DFT results

compound	space group	system	method	remark	result
In₅IrYb	P4/mmm	-	r²SCAN	-	mean Bader charge (Yb) 1.27 e; mean Bader charge (Ir) -1.37 e; mean Bader charge (In) 0.02 e
MnCu₂SiS₄	I-42m	-	GGA-PBEsol	without LO-TO splitting	top optical phonon 488 cm⁻¹
Zn₃Be₂Se₄Te	R3m	-	HSE	-	lattice constant a 3.945 Å; lattice constant c 48.47 Å; density 5.014 g/cm³; mean distance to the nearest neighbour 2.380 Å; shortest distance from Be to its first shell of neighbours 2.217 Å; longest distance from Be to its first shell of neighbours 2.438 Å
Ag₂PdLa₈	C2/m	-	r²SCAN	-	bulk modulus 38 GPa
In4Te	I4/m	-	r2SCAN+rVV10	-	calculated band gap 0.00 eV
Sc2FeAuC	P4/mmm	-	r²SCAN	-	log moment slope with log volume 1.01; hydrostatic bulk modulus 129 GPa
BaY2O4	Pnma	-	SCAN	-	energy of formation -3.62 eV per atom
Sn₂Au₃Ni₃	Pm	(001) in-plane biaxial strain of +1.6%	GGA-PBEsol	-	density of states within about 0.2 eV of the Fermi level 0.529 states/eV per atom; energy relative to the unstrained cell 1.626 meV/atom; mean in-plane stress, positive in tension 1.011 GPa
MoZrHfO₆	P1	-	revM11	-	net moment 0.22 μB per atom
PdNb₂Zr₂	I4/mmm	-	r²SCAN	-	shear modulus 46.6 GPa; Young's modulus 126 GPa; Poisson ratio 0.35; density 8.27 g/cm³; hydrostatic bulk modulus 144 GPa; universal anisotropy index 0.05
Ti₃CN₂	Immm	-	GGA-PBEsol	-	volume 9.5 Å³ per atom
Bi₃CmS₆	P2₁/m	-	r2SCAN+rVV10	-	electron mass (along b) 0.46 m_e; electron mass (normal to the ab plane) 0.75 m_e; electron mass (along a) 2.1 m_e
CsCuHfSe2S	Cmcm	-	r²SCAN	-	volume 25.5 Å³ per atom
ZnRa₂F₆	I4/mmm	-	r²SCAN	-	nearest neighbours (Zn–F) 1.93 Å; nearest neighbours (Ra–F) 2.68 Å
SnIrRuMg	F-43m	-	MACE-MPA-0 (machine-learned potential)	-	volume 16.0 Å³ per atom
ordered Ta₀.₅Nb₀.₅OBr₂I	Cm	-	r2SCAN+rVV10	-	volume 27.7 Å³ per atom
Al₂Au₂Ce	P4/nmm	-	r²SCAN	-	energy of formation -0.79 eV per atom
Y2RhGe	P21/m	-	r²SCAN	-	field gradient Vzz (Rh) 12.3 ×10²¹ V/m²; field gradient's asymmetry (Rh) 0.02; field gradient Vzz (Ge) -3.11 ×10²¹ V/m²; field gradient's asymmetry (Ge) 0.21; quadrupole coupling size (Ge) 14.7 MHz; highest NQR line (Ge) 2.45 MHz
C₁₅H₁₈O₂S	P2₁	-	HSE	-	calculated least direct gap 4.32 eV; calculated band gap with spin-orbit coupling 4.25 eV
MgLaAu2Zn2	P-3m1	(10-10) surface, 15.5 Å film	GGA-PBEsol	-	work function 4.24 eV
Al₂CaSiO₆	Cc	-	r²SCAN	-	electron Frohlich coupling 1.96; electron polaron binding 165 meV; electron polaron mass 0.65 m_e; hole Frohlich coupling 9.79; mean longitudinal polar phonon 82 meV
Tl2GaF5	Cmcm	-	r²SCAN	-	field gradient Vzz (Tl) 6.31 ×10²¹ V/m²; field gradient's asymmetry (Tl) 0.32; field gradient Vzz (Ga) 7.71 ×10²¹ V/m²; field gradient's asymmetry (Ga) 0.00; quadrupole coupling size (Ga) 31.9 MHz; highest NQR line (Ga) 15.9 MHz
AlPd₄Y₅	P4/mmm	-	r²SCAN	-	colour CIELAB (L*) 76; colour CIELAB (a*) -4; colour CIELAB (b*) 9; colour CIELAB (C*) 10
AgNpO₅Se	P-1	-	r2SCAN+U	-	electrons per atom (filled shells, Se 4p) 2.1; band centre from the valence band top (filled shells, Se 4p) -5.38 eV; electrons per atom (filled shells, O 2p) 4.7; band centre from the valence band top (filled shells, O 2p) -3.26 eV
Ce3BiO4	P4/mmm	-	HSE	-	calculated band gap 0.00 eV
In3Al5O12	Ia-3d	-	r²SCAN	-	field gradient Vzz (In) -7.01 ×10²¹ V/m²; field gradient's asymmetry (In) 0.79; quadrupole coupling size (In) 131 MHz; highest NQR line (In) 20.6 MHz; field gradient Vzz (O) 0.51 ×10²¹ V/m²; field gradient's asymmetry (O) 0.85
Al₃Ni₁₂Ge	P4/mmm	-	r²SCAN	-	nearest neighbours (Ni–Al) 2.49 Å; nearest neighbours (Ni–Ge) 2.49 Å; nearest neighbours (Ni–Ni) 2.49 Å
cubic In₂O₃	-	vanadium-on-In substitution, 24d site (0.28, 0, 0.25), growth conditions most favorable to the defect	r2SCAN with HSE06 band edges	further charges may be stable	formation energy with Fermi level at valence band top (charge +2) -4.15 eV
Y₅BTe₄	I4	-	r2SCAN+rVV10	-	permittivity at 633 nm (ε1) 5.4; permittivity at 633 nm (ε2) 5.8
PbFe₃P₄O₁₄	P2₁/c	-	r2SCAN+U	-	energy above hull 0.0 meV/atom; density 4.56 g/cm³; formation energy with spin-orbit coupling -2.229 eV/atom
amorphous Al₀.₆₁La₀.₂₅Ti₀.₁₄O₁.₅₇	-	-	r2SCAN+rVV10	a learned potential made the glass	Cahill-Pohl minimum thermal conductivity at 300 K 1.1 W/(m K); Cahill-Pohl minimum thermal conductivity at high temperature 1.3 W/(m K); longitudinal speed of sound 6.10 km/s; transverse speed of sound 3.18 km/s
MgGeP₂	P-4m2	holes	HSE06 + spin-orbit coupling	-	Seebeck coefficient at 600 K (doping 1e+18 per cm³) 724 μV/K; Seebeck coefficient at 600 K (doping 1e+19 per cm³) 526 μV/K; Seebeck coefficient at 600 K (doping 1e+20 per cm³) 330 μV/K; Seebeck coefficient at 600 K (doping 1e+21 per cm³) 151 μV/K